SrN2 [C2/c] was studied in DFT-r2SCAN, where its cell volume equals 183.1 Å³, its number of formula units Z equals 4 and its volume per atom equals 15.26 Å³.

Within DFT (LDA), PbSnBi2 intermetallic [R3m] is found to have a cell volume (hexagonal axes) of 372.7 Å³ and a number of formula units Z of 3.